Calculated properties

Formula & Symmetry & Method & Result \\
\hline
(02-27)-oriented Fe6Co surface & R-3m & r2SCAN & E_vac − EF 3.73 eV \\
Ba6RhP2Br3 & C2/m & r2SCAN+rVV10 & average volume per atom 35.8 Å³/atom \\